Calculated properties

compound  space group  functional  result
ordered SrCdSi0.25Ge0.75  #107  HSE06  lowest zone-centre optic mode frequency (negative when imaginary) 68.77 cm⁻¹
Sb4Te3  #166  r2SCAN+rVV10  rms displacement of Sb along c at 298 K 0.145 angstrom; root mean square atomic displacement (Sb, ⊥ c, 298 K) 0.117 angstrom; rms displacement of Te along c at 298 K 0.117 angstrom; root mean square atomic displacement (Te, ⊥ c, 298 K) 0.113 angstrom